Computed values

Within r2SCAN, BaCa2O8V2 (space group R-3, #148) is found to have a pressure derivative of the band gap of 8.1 meV/GPa, a calculated V(dE_g/dV) of -0.72 eV, a calculated direct band gap deformation potential ∂Eg,dir/∂ln V of -0.86 eV and a B of 88.7 GPa.
Within r2SCAN+rVV10, C7H5CuN4S (space group P21/c, #14) is found to have a pressure derivative of the band gap of -29.5 meV/GPa, a calculated V(dE_g/dV) of 0.48 eV, a calculated direct band gap deformation potential ∂Eg,dir/∂ln V of 0.45 eV and a B of 16.2 GPa.
Cu2GeS2Se2Zn (space group Fmm2, #42) was studied in r2SCAN, where its pressure derivative of the band gap equals 46.5 meV/GPa, its calculated V(dE_g/dV) equals -3.49 eV, its calculated direct band gap deformation potential ∂Eg,dir/∂ln V equals -3.49 eV and its B equals 75.0 GPa.
B8Ba4Br3Ga2NaO18 (space group P42nm, #102) was studied in r2SCAN, where its pressure derivative of the band gap equals 34.7 meV/GPa, its calculated V(dE_g/dV) equals -2.17 eV, its calculated direct band gap deformation potential ∂Eg,dir/∂ln V equals -2.17 eV and its B equals 62.6 GPa.